First-principles data

HSE run on copper magnesium tin sulfide (Cu₂MgSnS₄) (I-42m) finished: computed energy band gap = 1.6 eV [expt.: band gap 1.6 eV]
G₀W₀@r²SCAN run on tetragonal bismuth(III) oxychloride (P4/nmm), r2SCAN+rVV10 optimized structure finished: computed energy band gap = 4.0 eV [expt.: band gap 3.3 eV]
HSE run on Sr₂HfZrP₄ (P2/m) finished: computed energy band gap = 0.0 eV
r²SCAN run on LaYAu₄ (P4/mmm) finished: computed energy band gap = 0.0 eV
HSE run on LiLu₂NbO₆ (R3) finished: computed energy band gap = 5.6 eV
HSE run on BaY₂ZnO₅ (Pnma) finished: computed energy band gap = 4.7 eV
r²SCAN run on In₃Sc₂P₅ (R-3m) finished: computed energy band gap = 0.0 eV
HSE run on Cs2NiH4 (I4/mmm), (100) surface, 6.1 Å film finished: computed energy band gap = 2.9 eV
HSE06+D3(BJ) run on Hf3SSe3Te2 (Cm), -0.8% biaxial strain in the (100) plane finished: computed energy band gap = 0.4 eV
r²SCAN run on Nd6Si4S17 (P-1) (remark: 4f levels left out) finished: computed energy band gap = 2.8 eV
HSE run on Te₇S₂ (P-3m1) finished: computed energy band gap = 0.0 eV
r²SCAN run on Ni₉Ga₂Sb (P4/mmm) finished: computed energy band gap = 0.0 eV
HSE run on GdBi₂₃TeSe₂₉S₆ (Cm) finished: computed energy band gap = 0.7 eV
HSE12s run on SrAg₂Se₂ (P-3m1) finished: computed energy band gap = 1.6 eV
HISS run on ZrRuSb (F-43m), (110) surface, 19.9 Å film finished: computed energy band gap = 0.0 eV
HSE run on Rb₃Pr₃P₄S₁₆ (P-1) (remark: 4f levels left out) finished: computed energy band gap = 3.3 eV